## SnZrMnO6 (P42nm, No. 102)
r2SCAN+U results
average phonon frequency of the Mn atoms: 332 cm^-1
average phonon frequency of the Zr atoms: 211 cm^-1
average phonon frequency of the Sn atoms: 205 cm^-1
average phonon frequency of the O atoms: 453 cm^-1

## BiGeF7 (P21, No. 4)
r²SCAN results
largest electro-optic tensor element rij: 2.35 pm/V
maximum n³r: 9.47 pm/V
max. EO figure of merit n³r/εr (εr parallel to the field): 0.84 pm/V

## RhCoHf2As2 (Pm, No. 6)
r²SCAN results
electron effective mass: 2.20 mₑ

## a-GeSeS (atomic ratio Ge:Se:S = 36:42:22)
r2SCAN+rVV10 results
remark: a learned potential made the glass
density: 3.79 g/cm³

## F-43m GaN(110) on F-43m BP(110)
r2SCAN+rVV10 results
valence band step from BP to GaN: -1.82 eV

## Ti3AlO (Cmcm), (130) surface
r²SCAN results
electron work function: 3.91 eV

## CaSn2Te3 (Immm), at 300 K
r2SCAN+rVV10 results
median vg of heat-carrying phonons along the direction of lowest κ: 1.3 km s⁻¹
κ-weighted median phonon lifetime for transport along the least conductive direction: 4.5 ps

## PtBaCl6 (C2/c, No. 15), H interstitial, growth conditions most conducive to defect formation
r2SCAN+rVV10 with HSE06 band edges results
E_form at the VBM (q = +1): -0.98 eV
E_form at the VBM (q = 0): 1.21 eV
E_form at the VBM (q = -1): 3.72 eV

## ScHfMn4 (F-43m)
r²SCAN results
net spin moment: 0.00 Bohr magnetons per atom

## Sn3Pd12Fe (P4/mmm, No. 123)
r²SCAN results
electric field gradient Vzz at Fe: 0.79 ×10²¹ V/m²
η of the EFG at Fe: 0.00

## Cd4ZnSeTe4 (Imm2, No. 44)
GGA-PBEsol results
min. optical phonon freq. at Γ (imag. as negative): 29.00 cm^-1

## HfTiMo2Si4 (Pm)
GGA-PBEsol results
D(E) averaged from about 0.2 eV below to about 0.2 eV above EF: 0.474 states/eV per atom
modulus of rigidity (Hill average): 100.9 GPa
Young's modulus (Voigt–Reuss–Hill average): 256.5 GPa
Poisson's ratio (Voigt–Reuss–Hill average): 0.271
polycrystalline longitudinal elastic wave velocity vl: 6.560 km s⁻¹
isotropic aggregate VS: 3.676 km s⁻¹

## MgBeO2 (Cm)
MS0 results
volume: 9.2 Å³ per atom

## PtScSi (P-62m, No. 189)
r²SCAN results
shortest Pt–Si bond length: 2.47 angstrom
shortest Sc–Si bond length: 2.78 angstrom

## AlLiP2S6 (C2/c, No. 15), electrons as charge carriers
HSE06 + SOC results
Seebeck coefficient at 300 K and a carrier concentration of 1e+18 cm⁻³: -624 uV/K
Seebeck coefficient at 300 K and a carrier concentration of 1e+19 cm⁻³: -426 uV/K
Seebeck coefficient at 300 K and a carrier concentration of 1e+20 cm⁻³: -229 uV/K
Seebeck coefficient at 300 K and a carrier concentration of 1e+21 cm⁻³: -54 uV/K

## AuSO4 (P-1, No. 2), absolute temperature 300 K
r2SCAN+rVV10 results
50% quantile of the κL-weighted phonon frequency distribution for a 100 nm grain size: 50 cm^-1
90% quantile of the κL-weighted phonon frequency distribution for a 100 nm grain size: 242 cm^-1

## Sc2Ca (P4/nmm, No. 129)
r²SCAN results
product of resistivity and electron mean free path along the least favourable axis: 73.9 ×10⁻¹⁶ Ω m²
transport spin polarization: -53 %

## ErH3 (P-3c1, No. 165), hole carriers
r2SCAN + SOC results
remark: The undoped crystal's own electrons and holes change the coefficient by 10 μV/K or more up to 10¹⁹ per cm³ at 300 K, up to 10²⁰ at 600 K and up to 10²⁰ at 900 K, and the second set's often at heavier doping and lower temperature too. Those values hang on the gap, and on giving electrons and holes the same relaxation time. r2SCAN can close a real gap. In the DFT code and without spin-orbit coupling, HSE06 gives these bands a gap of 0.15 eV
Seebeck coefficient at 600 K and a carrier concentration of 1e+18 cm⁻³: 10 uV/K
Seebeck coefficient at 600 K and a carrier concentration of 1e+19 cm⁻³: 26 uV/K
Seebeck coefficient at 600 K and a carrier concentration of 1e+20 cm⁻³: 80 uV/K

## Sc3Zr3FeSb2 (P-62m)
r²SCAN results
average volume of scandium atoms by Bader partitioning: 13.2 Å^3
average volume of zirconium atoms by Bader partitioning: 20.2 Å^3
average volume of iron atoms by Bader partitioning: 27.2 Å^3
average volume of antimony atoms by Bader partitioning: 36.2 Å^3

## IrRhY(101) surface (Imma, No. 74), outermost layer half a plane of Y, subsurface Rh2Ir
r²SCAN results
electron work function: 2.98 eV

## Cm2PoS2 (P-3m1, No. 164)
r2SCAN+rVV10 results
electric field gradient Vzz at Po: 0.95 ×10²¹ V/m²
η of the EFG at Po: 0.00
electric field gradient Vzz at S: -0.91 ×10²¹ V/m²
η of the EFG at S: 0.00
magnitude of the S quadrupole coupling constant: 1.52 MHz
S NQR frequency ν_NQR (highest line): 0.762 MHz

## Am4PuO10 (I4/mmm, No. 139)
r²SCAN results
shortest Pu–O bond length: 2.31 angstrom
shortest Am–O bond length: 2.33 angstrom

## MnLaSbO6 (P312, No. 149), absolute temperature 300 K
r2SCAN+U results
frequency ω at which the normalized cumulative κL reaches 50%: 72 cm^-1
frequency ω at which the normalized cumulative κL reaches 90%: 211 cm^-1

## Fe2MgLa2 (Cmmm, No. 65)
r²SCAN results
minimum Fe–Fe interatomic distance: 2.50 angstrom
shortest La–Fe bond length: 3.03 angstrom
shortest Mg–Fe bond length: 3.09 angstrom